{"formula": "AgIn2SbTe2", "sg": "I-4m2", "xc": "HSE06 + spin-orbit coupling", "intrinsic carrier density at 300 K [cm^-3]": 4.8e+15, "intrinsic carrier density at 600 K [cm^-3]": 2.8e+17, "intrinsic carrier density at 900 K [cm^-3]": 1.5e+18}
{"formula": "Ta5W4Mn", "sg": "P4/mmm, #123", "xc": "r2SCAN", "N_5d(EF) of Ta in states/(eV·Ta atom)": 0.35, "N_5d(EF) of W in states/(eV·W atom)": 0.60, "N_3d(EF) of Mn in states/(eV·Mn atom)": 0.47}
{"formula": "Pb2Al2O5", "sg": "Immm, #71", "xc": "PBEsol", "volume per atom [Å³/atom]": 20.4}
{"formula": "VCr3Pt12", "sg": "P4/mmm, #123", "xc": "r2SCAN", "unscreened plasma frequency [eV]": 4.40, "√⟨v_F²⟩ [×10⁵ m/s]": 3.02, "ρλ [×10⁻¹⁶ Ω m²]": 8.88, "min. plasma freq. [eV]": 3.83, "maximum plasma frequency [eV]": 4.65, "resistivity scaling figure of merit ρλ for the best axis [×10⁻¹⁶ Ω m²]": 7.87}